Crystal, Space group, Theory, Electronic specific heat coefficient [mJ/(mol K²)]
InSnCrH6, P-6m2, PBEsol+DMFT, 62.028